First-principles data

Calculations on MoSTe on WTeS with HSE06 with r²SCAN's spin-orbit shift yield a computed band gap E<sub>g</sub> of WTeS of 1.65 eV and a computed band gap E<sub>g</sub> of MoSTe of 1.49 eV.